Task: estimate the PET-OMAD-S (machine-learned potential) result for AuAg2Cu2In7 in P2.
Answer: unit cell volume 239.7 Å³, number of atoms in the cell 12 and volume per atom 19.97 Å³

Q: What does r2SCAN meta-GGA give for Pd7Cu4Ga in P-3m1?
A: The unit cell volume is 164.7 Å³ and the number of formula units Z is 1.

Task: estimate the r2SCAN+rVV10 result for Mg4Cd4O(O2)F12 in R3m.
Answer: unit cell volume (hexagonal axes) 810.1 Å³ and number of formula units Z 3

Task: estimate the r2SCAN meta-GGA result for ReIr in Pmma.
Answer: unit cell volume (4 atoms) 57.16 Å³

Task: estimate the r2SCAN meta-GGA result for Y4ZrCu in P4/mmm.
Answer: unit cell volume (Z = 1) 164.7 Å³

Task: estimate the DFT (PBEsol) result for Rb2PbClF6 in Fm-3m.
Answer: unit cell volume 864.9 Å³ and number of formula units Z 4

Task: estimate the r2SCAN+U result for Ni2(AsO4)Cl in I41/amd.
Answer: unit cell volume 430.7 Å³ and number of formula units Z 4

Q: What does r2SCAN meta-GGA give for Fe7Ni2 in P-3m1?
A: The unit cell volume is 104.4 Å³ and the number of atoms in the cell is 9.